DFT results

Calculations on CaB2S3O13 in P21/m with DFT (r2SCAN) yield an E above hull of 0.0 meV atom⁻¹, a cohesive energy (E_coh) of 5.13 eV atom⁻¹ and a D_calc of 2.83 g/cm3.
Calculations on Cs2Hg2UBr6 in #12 with r2SCAN+rVV10 yield an E above hull of 131 meV atom⁻¹, a cohesive energy (E_coh) of 3.07 eV atom⁻¹, a D_calc of 5.43 g/cm3 and an energy of formation including the spin-orbit interaction of -1.419 eV atom⁻¹.
Calculations on V5O4(BO3)2 in #18 with r2SCAN+U yield an E above hull of 39 meV atom⁻¹ and a D_calc of 4.19 g/cm3.
With r2SCAN+rVV10, we obtain for Tl2NpBr6 in #162 an E above hull of 53 meV atom⁻¹, a cohesive energy (E_coh) of 3.38 eV atom⁻¹ and a D_calc of 5.37 g/cm3.
With r2SCAN+rVV10, we obtain for K3RaBr4 in #194 an E above hull of 33 meV atom⁻¹, a cohesive energy (E_coh) of 3.22 eV atom⁻¹, a D_calc of 3.75 g/cm3 and an energy of formation including the spin-orbit interaction of -1.894 eV atom⁻¹.
Calculations on Rb2UO2F4 in #12 with DFT (r2SCAN) yield an E above hull of 0.0 meV atom⁻¹, a cohesive energy (E_coh) of 5.14 eV atom⁻¹, a D_calc of 5.27 g/cm3 and an energy of formation including the spin-orbit interaction of -3.358 eV atom⁻¹.
Calculations on wurtzite AlP in P63mc with DFT (r2SCAN) yield an E above hull of 5 meV atom⁻¹, a cohesive energy (E_coh) of 4.23 eV atom⁻¹ and a D_calc of 2.34 g/cm3. Experimentally, AlP (F-43m) has a cohesive energy of 198 kcal/mol. Experimentally, AlP (zincblende, F-43m) has a density of 2.401 g/cm³.
Calculations on In2UCl6 in #14 with r2SCAN+U yield an E above hull of 51 meV atom⁻¹ and a D_calc of 3.72 g/cm3.
With DFT (r2SCAN), we obtain for FeSi2 in #64 an E above hull of 0.0 meV atom⁻¹, a cohesive energy (E_coh) of 4.95 eV atom⁻¹ and a D_calc of 5.08 g/cm3. Measurements on FeSi2 (Cmce) find a density of 4.75 g/cm³ (pycnometry).
With r2SCAN+U, we obtain for Zn2FeV3O8 in R-3m an E above hull of 1 meV atom⁻¹ and a D_calc of 5.20 g/cm3.
Calculations on RbNaBeCl4 in P21/m with r2SCAN+rVV10 yield an E above hull of 5 meV atom⁻¹, a cohesive energy (E_coh) of 3.64 eV atom⁻¹ and a D_calc of 2.53 g/cm3.
Calculations on galena (PbS) in Fm-3m with r2SCAN+rVV10 yield an E above hull of 0.0 meV atom⁻¹, a cohesive energy (E_coh) of 3.76 eV atom⁻¹, a D_calc of 7.58 g/cm3 and an energy of formation including the spin-orbit interaction of -0.551 eV atom⁻¹. Experiment gives it a cohesive energy of 570 kJ/mol (heats of formation), a density of 7500 kg/m³ (cubic, 299 K) and a formation enthalpy of -100.4 kJ/mol (298 K).
With r2SCAN+rVV10, we obtain for Na2LaNdSe4 in P2/m (remark: 4f levels left out) an E above hull of 1 meV atom⁻¹ and a D_calc of 4.88 g/cm3.
With DFT (r2SCAN), we obtain for Y4Ti3GeO14 in #166 an E above hull of 6 meV atom⁻¹, a cohesive energy (E_coh) of 6.82 eV atom⁻¹ and a D_calc of 5.20 g/cm3.
Calculations on CsKMnCl4 in P21/m with r2SCAN+U+rVV10 yield an E above hull of 53 meV atom⁻¹ and a D_calc of 2.87 g/cm3.
Calculations on K2CePd3S6 in #69 with r2SCAN+rVV10 yield an E above hull of 0.0 meV atom⁻¹, a cohesive energy (E_coh) of 4.33 eV atom⁻¹ and a D_calc of 4.28 g/cm3.
Calculations on C12H12N4O3 in #2 with r2SCAN+rVV10 yield an E above hull of 246 meV atom⁻¹, a cohesive energy (E_coh) of 4.97 eV atom⁻¹ and a D_calc of 1.58 g/cm3.
Calculations on La2Te3 in #62 with r2SCAN+rVV10 yield an E above hull of 0.0 meV atom⁻¹, a cohesive energy (E_coh) of 5.08 eV atom⁻¹, a D_calc of 6.42 g/cm3 and an energy of formation including the spin-orbit interaction of -1.879 eV atom⁻¹. Measurements on La2Te3 (I-43d) find a cohesive energy of 4.76 eV per atom (heats of formation) and a formation enthalpy of -784.9 kJ/mol, or -1.627 eV/atom. Measurements on La2Te3 (Th3P4-defect structure, I-43d) find a density of 6.6 g/cm³.
With r2SCAN+rVV10, we obtain for NaAgGa2Cl8 in #147 an E above hull of 50 meV atom⁻¹, a cohesive energy (E_coh) of 3.12 eV atom⁻¹ and a D_calc of 2.96 g/cm3.
Calculations on Mo2O2(PO4)(P2O7) in #15 with r2SCAN+U yield an E above hull of 21 meV atom⁻¹ and a D_calc of 2.90 g/cm3.
Calculations on Ba3Sr3As4P2 in P-62m with r2SCAN+rVV10 yield an E above hull of 39 meV atom⁻¹, a cohesive energy (E_coh) of 3.91 eV atom⁻¹ and a D_calc of 4.44 g/cm3.
With DFT (r2SCAN), we obtain for Ca4MgS5 in #71 an E above hull of 28 meV atom⁻¹, a cohesive energy (E_coh) of 4.76 eV atom⁻¹ and a D_calc of 2.60 g/cm3.
Calculations on Cs8Au3Br4F in #166 with r2SCAN+rVV10 yield an E above hull of 97 meV atom⁻¹, a cohesive energy (E_coh) of 2.95 eV atom⁻¹, a D_calc of 4.74 g/cm3 and an energy of formation including the spin-orbit interaction of -1.393 eV atom⁻¹.
Calculations on LaAg3S3 in #148 with DFT (r2SCAN) yield an E above hull of 37 meV atom⁻¹, a cohesive energy (E_coh) of 4.02 eV atom⁻¹ and a D_calc of 5.78 g/cm3.